Calculated properties

According to r2SCAN, Ti₃SiN₄ [#221] has a Ti 3d contribution to N(EF) in states per eV per Ti atom of 0.86, a Si 3p contribution to N(EF) in states per eV per Si atom of 0.090 and a N 2p contribution to N(EF) in states per eV per N atom of 0.095.
At the PBEsol level, K2CrOCl5 [Cm] (remark: doubtful) shows a conduction-band effective mass of 6.96 mₑ.
At the rVV10 level, CsTaOI3Br [P1] shows a lowest zone-center optical phonon frequency (negative if imaginary) of 37.56 cm-1.
At the PBEsol level, TaCo2Al3 [P4/mmm] shows a near-Fermi-level density of states (DOS, window half-width ≈ 0.4 eV) of 0.506 states/eV per atom and an ω_max(Γ) of the simulation cell of 394.5 cm-1.
At the r2SCAN+rVV10 level, CaSnP [#129] shows a Ca 3d contribution to N(EF) in states per eV per Ca atom of 0.075, a Sn 5s contribution to N(EF) in states per eV per Sn atom of 0.042, a Sn 5p contribution to N(EF) in states per eV per Sn atom of 0.30 and a P 3p contribution to N(EF) in states per eV per P atom of 0.23.
According to r2SCAN, MgZn3S4 [C2] has a volume of 17.8 Å^3/atom.
According to HSE06, Co3AgAu2Sb6 [R-3] has a near-Fermi-level density of states (DOS, window half-width ≈ 0.4 eV) of 0.433 states/eV per atom.
According to r2SCAN, ZrTi₃Ir₄ [#123] has an electronic density of states at the Fermi level N(EF) of 0.50 per eV per atom.